First-principles data

At the SevenNet-0 (machine-learned potential) level, tetragonal EuAgSeF in P4/nmm shows a unit-cell volume of 161.7 Å³ and a number of formula units Z of 2. According to revTPSS, Sc2VAsO8 in I-4m2 has a unit-cell volume (24 atoms) of 285.7 Å³ and a volume per atom of 11.91 Å³.